Computed values

Formula & Space group & System & Theory & Result \\
\hline
Zr2PtGe(010) & P21/m & 5.9 Å thick film & HISS+SOC & work function 3.6 eV \\
La2RuIr3As4 & P-4m2 & - & r2SCAN meta-GGA & absorption of a small sphere in water (400 to 700 nm) 14 μm²/μm³; absorption of a small sphere in water (700 to 1350 nm) 6.3 μm²/μm³ \\
CaCdOS & P63mc & uniaxial [0001] strain of +0.5% & HSE06 hybrid DFT & lattice constant a 3.845 Å; lattice constant c 12.37 Å; density 4.206 g/cm³; mean distance to the nearest neighbour 2.287 Å; shortest distance from Ca to its first shell of neighbours 2.340 Å; longest distance from Ca to its first shell of neighbours 2.340 Å \\
Zr3Ir2PdZn3 & P-62m & - & r2SCAN meta-GGA & bulk modulus 157 GPa \\
SrAg(SeO3)2 & C2/c & - & r2SCAN and HSE06 & static permittivity 7 \\
AgBiPdS3 & P212121 & - & r2SCAN meta-GGA & elastic constant (C44) 14.6 GPa; elastic constant (C55) 16.1 GPa; elastic constant (C66) 21.3 GPa \\
Ba2LuIrO6 & Fm-3m & - & r2SCAN meta-GGA & bulk modulus 158 GPa \\
NbRu6Al5 & Immm & - & r2SCAN meta-GGA & permittivity at 633 nm (ε1) 4.9; permittivity at 633 nm (ε2) 9.6 \\